Simulation summary

compound & symmetry & case & functional & resistivity due to electron-phonon scattering at 300 K [uOhm cm] & conduction-electron mean free path at 300 K calculated with r2SCAN plus any correction for spin-orbit interaction [nm] \\
\hline
Sc$_3$GeS$_2$ & P-3m1, no. 164 & spin-orbit: if heavy & phonons alone in r²SCAN, at 300 K & 35.98 & 5.8 \\